DFT results

## Fe3Te2 (Ibam)
r2SCAN+rVV10 results
DOS at the Fermi level (SOC included): 0.44 per eV per atom

## CaIrPtSi2 (I-4m2)
r²SCAN results
DOS at the Fermi level (SOC included): 0.33 per eV per atom
cohesive energy with SOC: 5.54 eV atom⁻¹

## La3CuAu2In3 (P-62m)
r²SCAN results
DOS at the Fermi level (SOC included): 0.48 per eV per atom

## Ca3AuGa3 (C2/m)
r²SCAN results
DOS at the Fermi level (SOC included): 0.67 per eV per atom

## Te (R-3m)
r2SCAN+rVV10 results
DOS at the Fermi level (SOC included): 0.54 per eV per atom

## Nb2RuIr (P4/mmm)
r²SCAN results
DOS at the Fermi level (SOC included): 1.04 per eV per atom
cohesive energy with SOC: 6.68 eV atom⁻¹

## Zr3Ir2 (P-3m1)
r²SCAN results
DOS at the Fermi level (SOC included): 0.57 per eV per atom
cohesive energy with SOC: 6.71 eV atom⁻¹

## Y7Ru6Sn23 (P-3m1)
r²SCAN results
DOS at the Fermi level (SOC included): 0.37 per eV per atom

## Hf2N (Pnnm)
r²SCAN results
DOS at the Fermi level (SOC included): 0.38 per eV per atom
cohesive energy with SOC: 6.97 eV atom⁻¹

## NiVTe (P-3m1)
r2SCAN+rVV10 results
DOS at the Fermi level (SOC included): 0.74 per eV per atom

## La3RhSn (Pnma)
r²SCAN results
DOS at the Fermi level (SOC included): 0.74 per eV per atom

## Y6Si2BiTe3 (C2/m)
r2SCAN+rVV10 results
DOS at the Fermi level (SOC included): 0.21 per eV per atom

## Lu2ReC2 (Pnma)
r²SCAN results
DOS at the Fermi level (SOC included): 0.32 per eV per atom

## VRu3Ir (P21/m)
r²SCAN results
DOS at the Fermi level (SOC included): 0.80 per eV per atom
cohesive energy with SOC: 6.04 eV atom⁻¹

## In2UTe3 (C2/m)
r2SCAN+rVV10 results
DOS at the Fermi level (SOC included): 0.35 per eV per atom

## YPt2Ga3 (C2/m)
r²SCAN results
DOS at the Fermi level (SOC included): 0.40 per eV per atom

## Pd4AgSn (C2/m)
r²SCAN results
DOS at the Fermi level (SOC included): 0.39 per eV per atom

## Au8In2Al3 (Cmmm)
r²SCAN results
DOS at the Fermi level (SOC included): 0.30 per eV per atom

## V4CoIr3 (I4/mmm)
r²SCAN results
DOS at the Fermi level (SOC included): 0.82 per eV per atom
cohesive energy with SOC: 5.73 eV atom⁻¹

## ZrTaSe4 (C2/m)
r2SCAN+rVV10 results
DOS at the Fermi level (SOC included): 0.36 per eV per atom

## CaAuAl6 (P4/mmm)
r²SCAN results
DOS at the Fermi level (SOC included): 0.15 per eV per atom

## TlAuNpTe3 (P21/m)
r2SCAN+rVV10 results
DOS at the Fermi level (SOC included): 0.35 per eV per atom

## Ti6Nb2Bi (P21/m)
r²SCAN results
DOS at the Fermi level (SOC included): 0.89 per eV per atom

## V4WRu3 (Pmmm)
r²SCAN results
DOS at the Fermi level (SOC included): 0.92 per eV per atom
cohesive energy with SOC: 5.84 eV atom⁻¹

## Sr2PtGa7 (P-4m2)
r²SCAN results
DOS at the Fermi level (SOC included): 0.34 per eV per atom

## TiNi4Pt (F-43m)
r²SCAN results
DOS at the Fermi level (SOC included): 0.72 per eV per atom
cohesive energy with SOC: 5.07 eV atom⁻¹

## Hf3PdCu2Al3 (P-62m)
r²SCAN results
DOS at the Fermi level (SOC included): 0.36 per eV per atom

## ErTl (Pm-3m)
r²SCAN results
DOS at the Fermi level (SOC included): 0.72 per eV per atom

## La3Pt8Au (R3m)
r²SCAN results
DOS at the Fermi level (SOC included): 0.56 per eV per atom

## Tl4Ce3InS8 (R-3m)
r2SCAN+rVV10 results
DOS at the Fermi level (SOC included): 0.33 per eV per atom

## Zr4IrGa (I422)
r²SCAN results
DOS at the Fermi level (SOC included): 0.79 per eV per atom

## ZrTaMoIr (F-43m)
r²SCAN results
DOS at the Fermi level (SOC included): 0.22 per eV per atom